| Formula | Symmetry | System | Theory | Remark | Result |
|---|---|---|---|---|---|
| SrBi2F11 | Ibam, orthorhombic | - | r²SCAN | - | ε1 at 633 nm 2.0; imaginary permittivity ε″ at 633 nm 0.04 |
| TmOI | P4/nmm | Zr on Tm's site | r²SCAN+rVV10 with HSE06 band edges | - | zero-phonon transition energy for hole capture by the q = 0 defect 2.94 eV; lattice relaxation energy for hole capture by the 0 charge state 0.65 eV; ⟨ħω⟩ (h⁺ capture, initial q = 0) 59 meV; emission peak energy for radiative hole capture in charge state 0 2.29 eV |
| ZnO/Zn0.75Mg0.25O, strained to ZnO (0001) | - | - | HSE06 + spin-orbit coupling | this method failed a lab check: barrier for holes | valence band offset ΔEv (positive if lower in the second layer) 0.230 eV |
| ScMn3Ge2 | P6_3/mmc, hexagonal | - | r²SCAN | - | interband contribution to ε2 at 0.5 eV 51; interband contribution to ε2 at 0.75 eV 28; interband contribution to ε2 at 1 eV 21; interband contribution to ε2 at 1.25 eV 19; interband contribution to ε2 at 1.5 eV 19; interband contribution to ε2 at 2 eV 17 |
| Ga5Al7O16 | R3m, rhombohedral | - | r²SCAN | - | energy above the lowest-energy combination of other phases 45 meV per atom |
| Sn2(BF4)F3(1 0 0) | Pnma, orthorhombic | outermost layer 2 F, subsurface SnB, F, 2 F, F and F | r²SCAN+rVV10 | - | direction-averaged surface stress (tensile positive) 0.1 N/m |
| xenon tetrafluoride | I4/m, tetragonal | under 4 GPa | G0W0+BSE | - | binding energy of the first direct exciton 2.611 eV; energy of the first bright exciton 5.768 eV; refractive index at λ = 589 nm from the Bethe–Salpeter equation 1.727 |
| MgZnS2 | Pmmn | - | PBEsol | - | lowest zone-center optical phonon frequency (negative if imaginary) 61.56 cm-1 |
| NaCo2(SeO4)2(OH)·H2O | Cm, monoclinic | - | r²SCAN+U | - | electron m* at 17° relative to the a axis 0.55 m_0; electron effective mass perpendicular to that direction 0.57 m_0 |
| YAgTeSe | P2_1, monoclinic | - | r²SCAN+rVV10 | - | bulk modulus 54 GPa |
| Sr2CuRhO5 | Cmc2_1, orthorhombic | - | r²SCAN+U | - | E_hull 95 meV per atom; ρ 6.01 g cm⁻³ |
| β-cadmium oxalate | - | - | r²SCAN | - | average net Bader charge per Cd atom 1.43 e; average net Bader charge per C atom 1.77 e; average net Bader charge per O atom -1.24 e |
| La2RhIrP2O2 | P-4m2 | - | r²SCAN | - | volume 17.4 Å3/atom |
| Sc2InAl2N5 | C2/m, monoclinic | - | HISS | - | theoretical band gap 3.64 eV |
| copper thiophosphate | I-42m, tetragonal | - | r²SCAN | signs depend on the cell's orientation | piezoelectric strain coefficient d14 -3.1 pC/N; piezoelectric strain coefficient d36 -2.4 pC/N |
| Ca3DyAs3 | Cc | - | r²SCAN+rVV10 | 4f levels left out | E_hull 0.0 meV per atom; ρ 4.90 g cm⁻³ |
| AlB2-type CaSi2 | P6/mmm | - | r²SCAN | - | Vzz at the Ca nucleus -0.01 ×10²¹ V/m²; Vzz at the Si nucleus -2.13 ×10²¹ V/m²; electric field gradient asymmetry η at the silicon nucleus 0.00 |
| Ti3TaRh4 | Pmma, orthorhombic | - | r²SCAN | - | formation energy -0.70 eV/atom |
| Ba3HfF10 | Cmcm, orthorhombic | Ba self-interstitial | DD-RSH-CAM | further charges may be stable | (+1/+2) double donor level above the valence band 9.30 eV; (+1/+2) double donor level below the conduction band 3.26 eV; (0/+1) donor level above the valence band 10.33 eV; (0/+1) donor level below the conduction band 2.23 eV |
| V2Mo3 | R-3m, rhombohedral | - | r²SCAN | - | minimum Mo–Mo interatomic distance 2.65 Å; nearest-neighbour bond length d(V–Mo) 2.65 Å |
| Li2CuI3 | Cc | - | r²SCAN+rVV10 | - | volume 30.0 Å3/atom |
| CaV2F12 | P-1 | - | r²SCAN+rVV10 | - | bulk-to-shear modulus ratio 1.75; speed of sound (longitudinal) 3.20 km s⁻¹; vt 1.82 km s⁻¹; average acoustic velocity 2.03 km s⁻¹; θ_Debye 255 K; κ_min 0.68 W/m-K |
| MgRh2Sn4 | R-3m, rhombohedral | - | r²SCAN | - | hyperbolic bandwidth 0.00 eV; absorptive part ε2 of the interband dielectric function averaged from 800 to 2500 nm 34 |
| C5H5AgClN5O4 | P-1, triclinic | - | r²SCAN+rVV10 | - | E_hull 570 meV per atom; cohesive energy per atom 4.36 eV/atom; ρ 2.59 g cm⁻³ |
| ferroelectric orthorhombic HfO2 (100)/Sb2Te2Se (0001) interface | - | - | r²SCAN+rVV10 with HSE06 band edges | - | valence band offset ΔEv (positive if lower in the substrate) -3.26 eV; conduction band offset ΔEc (positive if lower in the substrate) 2.57 eV |
| CaSeO4 | Cmcm | - | r²SCAN | - | pressure coefficient of the band gap dE_g/dP 24.3 meV/GPa; theoretical hydrostatic deformation potential of the gap (dE_g/dlnV) -1.49 eV; theoretical rate of change of the minimum vertical gap with the natural logarithm of volume -2.18 eV; B 61.3 GPa |
| Ca2Rh4ZnAs3 | P-4m2 | - | r²SCAN | metallic, and in good metals electrons carry most of the heat | bulk-to-shear modulus ratio 3.39; speed of sound (longitudinal) 4.96 km s⁻¹; vt 2.28 km s⁻¹; average acoustic velocity 2.57 km s⁻¹; θ_Debye 294 K; κ_min 0.78 W/m-K |
| BaLaIrO6 | P312, trigonal | - | r²SCAN | - | nearest-neighbour bond length d(Ir–O) 1.90 Å; nearest-neighbour bond length d(La–O) 2.37 Å; nearest-neighbour bond length d(Ba–O) 2.70 Å |
| LiSnI3 | Cmc21 | - | r²SCAN+rVV10 | - | electron affinity of the monolayer 3.56 eV; monolayer thickness excluding van der Waals radii 8.60 Å; repeat distance per layer in the bulk 11.53 Å; closest atomic contact between neighboring layers 4.21 Å |
| PdPbF6 | R-3, rhombohedral | - | PBEsol | - | effective mass of electrons 1.14 m_0 |
| PtBiSb | P2_13, cubic | - | r²SCAN | - | unscreened Drude plasma energy 2.27 eV; position of the lowest plasmon resonance 16.42 eV; total solar absorptance of an opaque surface 40 %; daylight transmission at 10 nm thickness 12 %; absorptive part ε2 of the interband dielectric function averaged from 800 to 2500 nm 36 |
| RbGaSiO4 | P31c, trigonal | - | r²SCAN | - | magnitude of CQ(Ga) 7.57 MHz; Ga NQR frequency ν_NQR (highest line) 3.79 MHz; Vzz at the Si nucleus 0.23 ×10²¹ V/m²; electric field gradient asymmetry η at the silicon nucleus 0.00 |